Calculated properties

formula & symmetry & case & expt. & method & remark & result \\
\hline
NiIr (111) surface & C2/m, No. 12 & NiIr termination above NiIr & - & r²SCAN & - & work function 5.39 eV \\
MgPd$_2$Pt$_5$ & I4/mmm, No. 139 & - & - & r²SCAN & - & intensity reflection coefficient at 450 nm 66 %; intensity reflection coefficient at 550 nm 72 %; intensity reflection coefficient at 633 nm 73 %; intensity reflection coefficient at 650 nm 73 % \\
CsGaTe2 & C2/c & (110) surface, ending in 2 Te over Ga & - & r²SCAN+rVV10 & - & outward shift δz of outer Te atoms with respect to mid-slab 0.07 Å \\
SrMgIn$_3$ & I$\bar{4}$m2, No. 119 & neutral In vacancy ($\mathrm{V_{In}}$), site 4e at 0 0 0.39, In-rich & - & r²SCAN & - & E$_f$ (unrelaxed) 1.38 eV \\
CeAu2Al & Fm-3m, no. 225 & - & - & PBEsol+SOC & doubtful: the average over energy may be far from the value at the Fermi level itself, and can even change the other way & density of states within about 0.2 eV of the Fermi energy 1.424 states/eV per atom \\
Os(0001)/BaO-terminated cubic perovskite-type BaTiO$_3$(001) interface & - & - & - & r²SCAN+rVV10 & this method failed a lab check: a work of adhesion's change between two substrates & separation work 0.690 J/m²; metal–substrate work of adhesion W$_a$ (not exceeding 2σ_metal) 0.694 J/m²; θ$_c$ 144 ° \\
BaGeTeO6 & P-6c2 & O vacancy, in the growth that favours it most & - & r²SCAN with HSE06 band edges & further charges may be stable & formation energy with the Fermi level at midgap 1.51 eV \\
TiAu4 & I4/m & - & - & DFT-LDA & doubtful: it includes the strain energy of another functional's geometry & E$_f$ -0.33 eV/atom \\
cubic perovskite TlMnCl3 & Pm-3m & - & TlMnCl3 (phase not stated): density = 4.74 g/cm³ (297 K, immersion in n-dodecane) & r²SCAN+U+rVV10 & - & G 20.4 GPa; Young's modulus 52.7 GPa; Poisson's ratio 0.29; ρ 4.89 g cm⁻³; inverse volume compressibility 41.5 GPa; universal anisotropy index A^U 0.11 \\
HfZrRu$_2$Sb$_2$ & P$\bar{4}$m2, No. 115 & +2.4% uniaxial strain along [110] & - & HSE & - & density of states within about 0.2 eV of the Fermi energy 1.019 states/eV per atom; energy relative to the unstrained structure 5.405 meV/atom; uniaxial tensile stress (negative in compression) 3.583 GPa \\
V$_4$Ru$_5$Zn & P4/mmm, No. 123 & - & - & r²SCAN & - & net spin moment 0.15 μB/atom \\
In$_2$Se$_3$ (diindium triselenide) & Imm2, No. 44 & n-type conduction & - & HSE06 with spin–orbit coupling & - & absolute Seebeck coefficient S(T = 900 K) at doping level N = 1e+18 cm⁻³ -396 uV/K; absolute Seebeck coefficient S(T = 900 K) at doping level N = 1e+19 cm⁻³ -208 uV/K; absolute Seebeck coefficient S(T = 900 K) at doping level N = 1e+20 cm⁻³ -75 uV/K \\
Ga$_2$GeTe & I$\bar{4}$2d, No. 122 & +3% biaxial strain in the (001) plane, other dimensions held & - & LAK & - & theoretical band-gap energy 0.52 eV \\
ordered Ga$_{1.5}$Al$_{0.5}$O$_3$ & R$\bar{3}$, No. 148 & F substituting for O ($\mathrm{F_{O}}$), site 18f at 0.01 0.7 0.12, in the growth that favours it most & - & r²SCAN with HSE06 band edges & - & E$_f$(q = +1, E$_F$ = E$_{VBM}$) -2.98 eV; E$_f$(q = 0, E$_F$ = E$_{VBM}$) 2.28 eV \\
SrBe$_2$N$_2$ & I4/mcm, No. 140 & Sr vacancy ($\mathrm{V_{Sr}}$), in the growth that favours it most & - & r²SCAN with HSE06 band edges & further charges may be stable & formation energy with the Fermi level at midgap 3.61 eV \\
Ti$_3$SnO$_8$ & P2, No. 3 & - & - & r²SCAN+rVV10 & - & bulk elastic modulus 222 GPa \\
K2PbO3 & Cmc21 & - & - & evGW0 & - & theoretical band-gap energy 3.79 eV \\
RhPt$_2$Sn$_4$ (10$\bar{1}$1) surface & R$\bar{3}$m, No. 166 & 7.2 Å film & - & mBEEF & - & work function 4.42 eV \\
NiCo$_2$SiGe & P$\bar{6}$m2, No. 187 & - & - & PET-OMat-S (machine-learned potential) & - & E$_f$ -0.27 eV/atom \\
Rb$_3$CaPb$_2$Cl$_9$ & P$\bar{3}$m1, No. 164 & - & - & r²SCAN+rVV10 & - & theoretical band-gap energy 3.78 eV \\
C$_4$H$_{12}$F$_6$N$_{10}$Si & P$\bar{1}$, No. 2 & - & - & r²SCAN+rVV10 & - & E_above_hull 79 meV/atom; crystal binding energy relative to isolated atoms 4.45 eV/atom; ρ 1.99 g cm⁻³ \\
SrZnSbF & P4/nmm & - & - & r²SCAN & - & C11 114 GPa; C12 18.8 GPa; C13 34.4 GPa; C33 65.3 GPa; C44 10.9 GPa; C66 16.1 GPa \\
Y$_5$Au$_4$In & P4/mmm, No. 123 & - & - & r²SCAN & - & C11 123 GPa; C12 66.6 GPa; C13 68.0 GPa; C33 116 GPa; C44 37.6 GPa; C66 37.7 GPa \\
RbLiUTe$_3$ & Cmcm, No. 63 & - & - & r²SCAN+rVV10 & - & absolute local spin moment on U including SOC 2.03 μB \\